DFT results

At the r2SCAN+SOC level, a (100) slab of Pt5Cu4 in I4/mmm, tetragonal (4.0 Å film) (remark: doubtful: it includes the strain energy of another functional's geometry) shows a surface energy σ of 1.87 J m-2.
At the DFT (r2SCAN) level, the (013) surface of Ni4B3 in Pnma (no spin) shows a surface energy σ of 2.22 J m-2.
At the DFT (r2SCAN) level, the (11-1) surface of Sc5Rh2 in C2/c shows a surface energy σ of 1.40 J m-2.
According to DFT (r2SCAN), the (11-1) surface of La3Ti2Ge4N11 in Pc has a surface energy σ of 1.39 J m-2.